Simulation summary

NbScAs2Cl2 (P-6m2, #187); PBE+D3(BJ); unit-cell volume (6 atoms): 119.2 Å³; volume per atom: 19.87 Å³
CoNaF4 (Cmmm, #65); PBEsol; unit cell volume: 153.6 Å³; number of formula units Z: 2
V2CuNa2O8 (P2_1, #4); r²SCAN+U; unit cell volume: 375.7 Å³; number of formula units Z: 2; volume per atom: 14.45 Å³
YSc3O8 (Cm); MACE-MPA-0 (machine-learned potential); volume of the conventional unit cell: 276.7 Å³; number of formula units Z: 2
BaSeO4 (Pnma); r²SCAN; volume of the conventional unit cell (Z = 4): 380.2 Å³
RbNaCu2H4 (F-43m); r²SCAN; unit-cell volume: 429.2 Å³; number of atoms in the cell: 32
PuSmSbI2 (P3m1, #156); r²SCAN+rVV10; unit cell volume: 181.1 Å³; number of atoms in the cell: 5
Hg3AsClI2 (Pm); LDA; unit cell volume (Z = 1): 208.4 Å³
SnPbKRbBr2Cl4 (P2_1/m, #11); r²SCAN+rVV10; conventional cell volume: 597.8 Å³; number of formula units Z: 2
Al2ScBN4 (Pm, #6); SevenNet-0 (machine-learned potential); cell volume: 82.30 Å³; number of atoms in the cell: 8; volume per atom: 10.29 Å³
MoTiC2 (R-3m, #166); PBEsol; conventional cell volume (hexagonal axes): 119.7 Å³; number of atoms in the cell: 12
RhMnCaAsP (Imm2, #44); SG4; volume of the conventional unit cell: 159.3 Å³; number of atoms in the cell: 10
Cu5Ni4Co (P-6m2, #187); PET-OMat-S (machine-learned potential); unit cell volume: 112.3 Å³; number of atoms in the cell: 10; volume per atom: 11.23 Å³
Ta2N (P-31m); PET-OMAD-S (machine-learned potential); volume of the conventional unit cell: 117.9 Å³; number of atoms in the cell: 9; volume per atom: 13.10 Å³
TlAtBr2 (R-3m, #166); r²SCAN+rVV10; unit cell volume (hexagonal axes): 541.0 Å³; number of formula units Z: 3
AuAgBa2 (P3m1, #156); WC; unit cell volume: 156.1 Å³; number of atoms in the cell: 4
Ga5K12Ge7H41 (Pm, #6); r²SCAN; cell volume (Z = 1): 1033 Å³
YBaAgSe3 (Cmcm, #63); r²SCAN; unit cell volume (24 atoms): 653.5 Å³; volume per atom: 27.23 Å³
PbLi2TeO6 (P312, #149); r²SCAN+rVV10; volume of the conventional unit cell (10 atoms): 102.5 Å³; volume per atom: 10.25 Å³
SnHf2C MAX phase; BLYP; unit cell volume: 146.1 Å³; number of atoms in the cell: 8
Bi2Te3 (P2_1/m, #11); PBEsol; unit-cell volume (Z = 2): 350.2 Å³
SnCaLi (P-6m2, #187); PBEsol; cell volume V (Z = 3): 217.5 Å³
In2Ru2LaC (P4/mmm, #123); HSE06; unit cell volume: 109.1 Å³; number of atoms in the cell: 6; volume per atom: 18.18 Å³
Ni2Tl3F7 (Cmmm, #65); r²SCAN+U+rVV10; cell volume V (24 atoms): 357.6 Å³